First-principles data

[r2SCAN with HSE06's shift] amorphous As24In16Ge6Te54 (remark: a learned potential made the glass): refractive index at a wavelength of 1550 nm = 3.924
[r2SCAN with HSE06's shift] non-crystalline Ge0.46Se0.19S0.35 (remark: a learned potential made the glass): refractive index at a wavelength of 1550 nm = 3.016